Computed values

We ran r2SCAN meta-GGA on Au$_{2}$Ga$_{3}$ in P-3m1 and found that its hyperbolic bandwidth is 0.00 eV and its mean ε2 over 800–2500 nm (interband only, no Drude term) is 50.